With r²SCAN, we obtain for tetragonal Ba₄Fe₂S₄I₅ [#87] a MCIA on diamond(001) (strain ≤ 2%) of 51 Å².